Simulation summary

According to DFT (PBEsol), Be4CsAs3 in P4/mmm, no. 123 has a unit-cell volume (Z = 1) of 146.4 Å³.
According to r²SCAN+rVV10, InTi3O in Cmcm, no. 63 has a unit-cell volume of 294.6 Å³ and a number of atoms in the cell of 20.
At the DFT (r2SCAN) level, rutile vanadium dioxide shows a unit cell volume of 58.34 Å³, a number of atoms in the cell of 6 and a volume per atom of 9.724 Å³.
At the DFT-LDA level, Zn4CdCuO6 in R3, no. 146 shows a volume of the conventional unit cell (hexagonal axes, Z = 3) of 430.0 Å³.
At the DFT (PBEsol) level, GaZnNi in P42/mmc, no. 131 shows a volume of the unit cell (Z = 2) of 87.55 Å³.
At the PET-OMAD-S (machine-learned potential) level, anatase-type SnO2 in I41/amd shows a cell volume (Z = 4) of 164.7 Å³.
At the DFT (PBEsol) level, RbVBr3 in P63/mmc shows a unit cell volume of 294.6 Å³ and a number of atoms in the cell of 10.
According to PBEsol+D3(BJ), Sr6SnO8 in Fm-3m has a unit cell volume of 1003 Å³ and a number of formula units Z of 4.